calcium bismuth hydride (Ca2BiH) in #129
functional: G0W0@r²SCAN (with r²SCAN's spin-orbit coupling added)
calculated lowest direct energy gap at the G0W0 level including spin–orbit interaction: 1.96 eV
calculated minimum direct gap minus fundamental gap from G0W0 with spin-orbit coupling: 0.97 eV